Calculated properties

r2SCAN+SOC run on triclinic C18H14CuN8O8S2 (P-1) finished: m_orb(Cu) for M ∥ [1 −0.99 0.44] = 0.021 μB, m_orb(Cu) for M ∥ [1 0.93 0.18] = 0.025 μB
r2SCAN+SOC run on rhombohedral YZr3Fe8 (R3m) finished: mL(Y) with spins along the c direction = -0.004 μB, orbital moment μL of Y for spins parallel to the a axis = -0.004 μB
r2SCAN+SOC run on tetragonal VNi12As3 (P4/mmm) finished: mL(V) with spins along the c direction = -0.008 μB, orbital moment μL of V for spins parallel to the a axis = -0.004 μB
r2SCAN+SOC run on ZrTaFeRu (P4mm) finished: mL(Zr) with spins along the c direction = -0.005 μB, mL(Ta) with spins along the c direction = -0.009 μB, mL(Fe) with spins along the c direction = 0.042 μB, mL(Ru) with spins along the c direction = -0.002 μB
r2SCAN+SOC run on cubic Ta2MnCo (Fm-3m) finished: orbital moment μL of Ta for spins parallel to the a axis = -0.016 μB, orbital moment μL of Mn for spins parallel to the a axis = -0.012 μB, orbital moment μL of Co for spins parallel to the a axis = 0.092 μB
r2SCAN+SOC run on orthorhombic V2MnGa (Immm) finished: V orbital moment for magnetization along the b axis = -0.026 μB, orbital moment μL of V for spins parallel to the a axis = -0.023 μB
r2SCAN+SOC run on tetragonal CrPt9In2 (P4/mmm) finished: mL(Cr) with spins along the c direction = 0.094 μB, Cr orbital moment for magnetization along [110] = 0.123 μB
r2SCAN+SOC run on orthorhombic Fe2Rh3Ir3 (Pmmm) finished: orbital moment μL of Fe for spins parallel to the a axis = 0.069 μB